Computed values

When La2Rh3Ir (space group No. 166) is calculated with DFT-r2SCAN, the energy above hull is 0.0 meV/atom, the cohesive energy is 5.96 eV/atom, the states at Fermi level is 0.39 per eV per atom, the unenhanced Sommerfeld coefficient is 5.58 mJ/(mol K²), the density is 11.49 g/cm³ and the formation energy with spin-orbit coupling is -0.744 eV/atom.
We ran DFT-r2SCAN on a-W0.64Nb0.36 (remark: a learned potential made the glass; some cells are partly ordered) and found that its vibrational entropy at 300 K is 4.41 k_B per atom and its zero-point energy is 27.1 meV/atom.
We ran r2SCAN, harmonic, at constant volume on double perovskite Ba2ScNbO6 (space group Fm-3m) and found that its harmonic heat capacity at 298 K by r2SCAN is 204 J/(mol K).
We ran DFT-r2SCAN on Be5Sc (space group No. 191) and found that its entropy at 298.15 K is 74.28 J/(mol K).
We ran DFT-r2SCAN on La2RuIn3 (space group No. 194) and found that its energy above hull is 66 meV/atom, its cohesive energy is 4.08 eV/atom, its states at Fermi level is 0.31 per eV per atom, its unenhanced Sommerfeld coefficient is 4.32 mJ/(mol K²) and its density is 8.19 g/cm³.
When HfPd2Al (space group P4/mmm) is calculated with PBEsol+DMFT, the electronic heat capacity coefficient γ is 6.416 mJ/(mol K²).
When PdNi4 (space group No. 12) is calculated with PBEsol+DMFT, the electronic heat capacity coefficient γ is 120.05 mJ/(mol K²).
When LaSc2CrTe6 (space group No. 36) is calculated with harmonic phonons (r2SCAN, with PBEsol+U's Born charges), the ratio of the lowest phonon gap's upper edge to its lower (1 if there is no gap) by r2SCAN is 1, the zero-point energy by r2SCAN is 22.8 meV per atom, the vibrational entropy at 298 K by r2SCAN is 418 J/(mol K) and the harmonic heat capacity at 298 K by r2SCAN is 241 J/(mol K).
When Ba6P2I3Br (space group No. 12) is calculated with r2SCAN+rVV10, the energy above hull is 0.0 meV/atom, the cohesive energy is 3.93 eV/atom, the states at Fermi level is 0.41 per eV per atom, the unenhanced Sommerfeld coefficient is 11.5 mJ/(mol K²), the density is 4.79 g/cm³ and the formation energy with spin-orbit coupling is -1.737 eV/atom.
We ran DFT-r2SCAN on InGa3 (space group No. 225) and found that its energy above hull is 166 meV/atom, its cohesive energy is 2.56 eV/atom, its states at Fermi level is 0.38 per eV per atom, its unenhanced Sommerfeld coefficient is 3.56 mJ/(mol K²) and its density is 6.61 g/cm³.
When LaYCu4Sn4 (space group P4mm) is calculated with DFT-r2SCAN, the energy above hull is 25 meV/atom, the cohesive energy is 4.10 eV/atom, the states at Fermi level is 0.32 per eV per atom, the unenhanced Sommerfeld coefficient is 7.5 mJ/(mol K²), the density is 7.61 g/cm³ and the formation energy with spin-orbit coupling is -0.433 eV/atom.
When Ca2AgGa6 (space group C2/m) is calculated with DFT-r2SCAN, the energy above hull is 88 meV/atom, the cohesive energy is 3.03 eV/atom, the states at Fermi level is 0.27 per eV per atom, the unenhanced Sommerfeld coefficient is 5.76 mJ/(mol K²) and the density is 5.62 g/cm³.